First-principles data

crystal & space group & functional & result & lab value \\
\hline
NiPtS$_{2}$ & No. 76 & PET-MAD, harmonic, on a structure that the potential relaxed and DFT didn't & first phononic band gap edge ratio from a machine-learned interatomic potential (upper/lower, 1 when there is no gap) 1.3; MLIP zero-point energy E$_{ZPE}$ 48.4 meV per atom; vibrational entropy at 298 K by a learned potential 100.0 J/(mol K) & - \\
Yb$_{2}$SnTaO$_{6}$ & No. 12 & r²SCAN & E_above_hull 230 meV per atom; E$_{coh}$ per atom 6.04 eV atom⁻¹; N(E$_{F}$) 1.07 per eV per atom; γ$_{band}$ 25.1 mJ/(mol K²); D$_{calc}$ 8.60 g/cm³; SOC-corrected formation energy -2.822 eV atom⁻¹ & - \\
TiTaF & No. 8 & r2SCAN+rVV10 & E_above_hull 69 meV per atom; E$_{coh}$ per atom 6.33 eV atom⁻¹; N(E$_{F}$) 0.75 per eV per atom; γ$_{band}$ 5.28 mJ/(mol K²); D$_{calc}$ 9.36 g/cm³; SOC-corrected formation energy -1.614 eV atom⁻¹ & - \\
ZrTiSi & No. 46 & PBEsol+DMFT & γ$_{el}$ 4.584 mJ/(mol K²) & - \\
Pa$_{2}$NpO$_{6}$ & No. 164 & r²SCAN & E_above_hull 1 meV per atom; E$_{coh}$ per atom 7.65 eV atom⁻¹; N(E$_{F}$) 0.32 per eV per atom; γ$_{band}$ 6.84 mJ/(mol K²); D$_{calc}$ 10.7 g/cm³; SOC-corrected formation energy -3.855 eV atom⁻¹ & - \\
Ta$_{2}$AlC MAX phase & No. 194 & PBEsol+DMFT at 600 K with a fixed double counting, paramagnetic & gap in the paramagnetic DMFT spectral function 0.0 eV; DMFT mass renormalization 1.06; Sommerfeld coefficient γ per formula unit from DMFT 3.3 mJ/(mol K²); maximum root-mean-square z component of the instantaneous local moment in DMFT 1.66 Bohr magnetons; maximum single-axis long-lived local moment of the paramagnetic phase from DMFT 0.04 Bohr magnetons & band gap 0 eV (211 MAX phase, a metal, no gap), Sommerfeld coefficient 7.08 mJ/(mol K²) (211 MAX phase, low-temperature heat capacity) \\
MgIn2O4 & Imma & harmonic phonons in HSE06 (as a correction to r2SCAN's) & S$_{vib}$ (298 K, HSE06) 133.7 J/(mol K); C$_{V}$ (298 K, harmonic, HSE06) 135.8 J/(mol K); upper-to-lower edge frequency ratio of the lowest phonon band gap (HSE06, 1 if no gap) 1.02; ω$_{max}$(Γ) (HSE06, no LO-TO splitting) 677 cm^-1; HSE06 imaginary soft-mode frequency (most negative value, 0 if none) 0 cm^-1; minimum Γ-point optical mode frequency with the HSE06 hybrid functional (imaginary modes negative) 113 cm^-1 & - \\
MnRh$_{4}$Ga$_{5}$ & No. 123 & r²SCAN & E_above_hull 38 meV per atom; E$_{coh}$ per atom 4.53 eV atom⁻¹; N(E$_{F}$) 0.29 per eV per atom; γ$_{band}$ 6.9 mJ/(mol K²); D$_{calc}$ 9.92 g/cm³ & - \\